Computed values

Formula; Space group; Theory; Result
C10H6Cl6N2Zn; P-4b2; r2SCAN+rVV10; "G 7.7 GPa; tensile modulus 20.2 GPa; Poisson's ratio ν 0.31; mass density 2.14 g/cm^3; bulk modulus 17.2 GPa; universal anisotropic index 1.5"
cubic KCuO2 (potassium copper oxide); Fd-3m; r2SCAN+U; "G 56 GPa; tensile modulus 143 GPa"
Fe4CoNiPd2Al8; P4/mmm; r2SCAN+rVV10; "G 93 GPa; tensile modulus 232 GPa"
monoclinic Mn-Pd-Al compound MnPd8Al2; C2/m; DFT (r2SCAN); "G 48.5 GPa; tensile modulus 133 GPa; Poisson's ratio ν 0.37; mass density 9.88 g/cm^3; bulk modulus 165 GPa; universal anisotropic index 1.7"
V7SiO20; P-1; r2SCAN+U; "G 21 GPa; tensile modulus 50 GPa"
monoclinic Tm2Si9B36C; Cm; DFT (r2SCAN); "G 149 GPa; tensile modulus 348 GPa"
orthorhombic Ti-Zn-Ga compound Ti4ZnGa3; Fmmm; DFT (r2SCAN); "G 69.2 GPa; tensile modulus 176 GPa; Poisson's ratio ν 0.27; mass density 6.30 g/cm^3; bulk modulus 127 GPa; universal anisotropic index 1.2"
monoclinic Mg-Zn-Al compound Mg2Zn2Al3; C2/m; DFT (r2SCAN); "G 30.7 GPa; tensile modulus 80.2 GPa; Poisson's ratio ν 0.30; mass density 3.49 g/cm^3; bulk modulus 68.0 GPa; universal anisotropic index 0.41"